[r2SCAN] La2SiO5 (C2/c, monoclinic) (remark: without LO-TO splitting): highest-frequency Γ mode without LO–TO splitting = 946 cm-1
[r²SCAN+rVV10] InICl2 (P-1, triclinic): calculated energy gap = 2.95 eV
[r²SCAN+rVV10] CrPSeS3 (C2/m): EFG tensor eigenvalue Vzz for Se = 33.5 ×10²¹ V/m², asymmetry parameter η of the Se EFG tensor = 0.08
[PBEsol] Ba2Sr2Ti2Te3Se5 (P1, triclinic) (remark: doubtful: the cell and its end members may not have kept one structure): mixing enthalpy with respect to P21/m BaSrTiSe4 and P21/m BaSrTiTe4 = 15.95 meV/atom
[r²SCAN with spin–orbit coupling] CuSbAs2 (I-42d, tetragonal) (remark: The undoped crystal's own electrons and holes change the coefficient by 10 μV/K or more up to 10²⁰ per cm³ at 300 K, up to 10²⁰ at 600 K and up to 10²¹ at 900 K, and the second set's often at heavier doping and lower temperature too. Those values hang on the overlap, and on giving electrons and holes the same relaxation time. r2SCAN can close a real gap. HSE06 gives these bands no gap): Seebeck coefficient at zero doping and T = 300 K = 2 μV K⁻¹, Seebeck coefficient at zero doping and T = 600 K = 0 μV K⁻¹, Seebeck coefficient at zero doping and T = 900 K = 0 μV K⁻¹
[r²SCAN shifted to the HSE06 gap] Ac(OH)3 (P6_3/m, hexagonal): long-wavelength refractive index = 1.70, clamped-ion dielectric permittivity ε(∞) = 2.90, refractive index at 589 nm = 1.72, double refraction at long wavelengths = 0.013, Δn at 589 nm = 0.017, Abbe number = 57
[HSE06 with spin–orbit coupling] Cu2MgSnSe4 (I-42m), electrons: S (900 K, doping 1e+18 cm⁻³) = -394 μV K⁻¹, S (900 K, doping 1e+19 cm⁻³) = -216 μV K⁻¹, S (900 K, doping 1e+20 cm⁻³) = -107 μV K⁻¹
[r2SCAN] Li2ZnAl2(CN2)5(001) (C222, orthorhombic) (remark: may be polar): γ_surf = 0.85 J m⁻²
[r2SCAN] Co2IrSi (F-43m, cubic): reflection dip wavelength λ_dip = 400 nm, reflectivity at the bottom of the spectral dip = 42 %
[r2SCAN] Ca3TeO6 (R3, rhombohedral): energy above the convex hull = 32 meV/atom, cohesive energy Ec = 5.14 eV/atom, density = 4.27 g/cm3, ΔEf with SOC = -2.581 eV/atom
[DD-RSH-CAM] Cu3TaTe4 (P-43m), W on Ta's site: donor level (+/0) above Ev = 1.00 eV, donor level (+/0) below Ec = 0.86 eV, acceptor level (0/-) above Ev = 1.49 eV, acceptor level (0/-) below Ec = 0.36 eV
[r2SCAN] V3Rh (Cmcm): reflection dip wavelength λ_dip = 420 nm, reflectivity at the bottom of the spectral dip = 58 %
[r2SCAN] Ca8PdAu5Zn2 (Fmm2): density = 6.348 g/cm3, average distance from each atom to its closest neighbor = 2.903 Å, length of lattice vector a = 8.133 Å, lattice constant b = 8.931 Å, unit-cell edge length c = 22.23 Å, mean separation ⟨d⟩ between gold and its 2 closest neighbors = 2.779 Å
[r2SCAN] Sc4Mg3Ru (P4/mmm, tetragonal): imaginary part of the interband dielectric function at 3 eV = 10, imaginary part of the interband dielectric function at 5 eV = 7.1
[r2SCAN] La3IrGa3Ge2 (P-62m, hexagonal): per-atom electron population of the occupied Ge(4p) states = 2.7, occupied Ge 4p band center relative to the Fermi level = -2.23 eV
[r2SCAN] Mg3Ni4As4 (Immm, orthorhombic): Ni 3d projected DOS at the Fermi level (states/eV per Ni atom) = 0.66, As 4s projected DOS at the Fermi level (states/eV per As atom) = 0.043, As 4p projected DOS at the Fermi level (states/eV per As atom) = 0.36